Calculated properties

Na2NiO2 (space group No. 139) | r2SCAN+rVV10 | cell volume V 136.2 Å³ | number of formula units Z 2
GaAl6Sb3As4 (space group No. 12) | DFT (PBEsol) | unit cell volume (28 atoms) 567.7 Å³
Nb2VCr (space group No. 123) | vdW-DF3-opt1 | volume of the conventional unit cell (4 atoms) 59.59 Å³
hexagonal Gd2O3 | rigid-ion Morse (force field) | cell volume (Z = 1) 75.41 Å³
BaY3O5 (space group No. 63) | DFT (PBE) | cell volume V (36 atoms) 565.2 Å³
FePdPt3 (space group No. 8) | MACE-MPA-0 (machine-learned potential) | cell volume V (10 atoms) 149.9 Å³
ZrAg6Al (space group P4/mmm) | MACE-MPA-0 (machine-learned potential) | cell volume (8 atoms) 146.1 Å³
WMoSSe2Te (space group No. 156) | r2SCAN+D3(BJ) | volume of the conventional unit cell 251.2 Å³ | number of formula units Z 2 | volume per atom 20.94 Å³
ZnIn (space group P63/mmc) | DFT (PBEsol) | volume of the unit cell 82.65 Å³ | number of formula units Z 2
SrAu2In5 (space group No. 12) | r2SCAN meta-GGA | unit cell volume (16 atoms) 397.6 Å³ | volume per atom 24.85 Å³
Ba2InSbTe5 (space group No. 36) | r2SCAN+rVV10 | unit cell volume (36 atoms) 1306 Å³
MoSi5C6 (space group No. 156) | r2SCAN meta-GGA | cell volume V (Z = 1) 129.1 Å³
GeTiO3 (space group No. 221) | DFT (PBEsol) | cell volume (5 atoms) 56.62 Å³
BiNb7B8O32 (space group No. 121) | r2SCANh | volume of the conventional unit cell 857.3 Å³ | number of atoms in the cell 96 | volume per atom 8.930 Å³
Ca2ScAsO6 (space group No. 14) | r2SCAN meta-GGA | conventional cell volume (20 atoms) 223.8 Å³
BaZnF4 (space group No. 36) | MACE-MPA-0 (machine-learned potential) | cell volume 383.3 Å³ | number of atoms in the cell 24
Nb4Ir5 (space group I4/mmm) | MACE-MPA-0 (machine-learned potential) | unit cell volume 289.2 Å³ | number of formula units Z 2 | volume per atom 16.07 Å³
Pt2SeS (space group Fmmm) | PET-OMAD-S (machine-learned potential) | cell volume 632.5 Å³ | number of formula units Z 8
Rb2TaSbO6 (space group No. 225) | r2SCAN meta-GGA | volume of the conventional unit cell (40 atoms) 520.4 Å³ | volume per atom 13.01 Å³
Ta3W2AuSb (space group No. 65) | r2SCAN meta-GGA | cell volume 544.9 Å³ | number of formula units Z 4
NbNiSi (space group No. 216) | revTPSS | volume of the conventional unit cell (Z = 4) 177.1 Å³
rutile SnO2 (space group No. 136) | rigid-ion Morse (force field) | volume of the unit cell (Z = 2) 71.80 Å³
HfZrMoNb2N5 (space group No. 44) | SevenNet-l3i5 (machine-learned potential) | unit-cell volume (Z = 2) 225.9 Å³
GdYSc4Al4 (space group No. 118) | r2SCAN meta-GGA | cell volume (Z = 2) 454.2 Å³
Y4Au3Li (space group No. 123) | vdW-DF2 | volume of the conventional unit cell (Z = 1) 196.8 Å³
BaSr3Zn2 (space group No. 99) | HSE06 hybrid DFT | cell volume V 241.7 Å³ | number of atoms in the cell 6
In3AsSb2 (space group No. 44) | PET-MAD-S 1.6 (machine-learned potential) | unit cell volume 391.6 Å³ | number of atoms in the cell 12
SnICl (space group P21/c) | HSE06+D3 | conventional cell volume (Z = 4) 360.2 Å³
InS (space group No. 160) | rVV10 | unit cell volume (hexagonal axes) 326.8 Å³ | number of atoms in the cell 12 | volume per atom 27.24 Å³
Zr3S2Se3Te (space group No. 156) | r2SCAN+rVV10 | unit-cell volume 229.7 Å³ | number of formula units Z 1 | volume per atom 25.53 Å³
La2MnFeO6 (space group No. 148) | DFT (PBEsol) (remark: not the ground state) | conventional cell volume (hexagonal axes, Z = 3) 348.6 Å³ | volume per atom 11.62 Å³
IrGeAs (space group Pmn21) | r2SCAN+rVV10 | unit cell volume (Z = 2) 101.4 Å³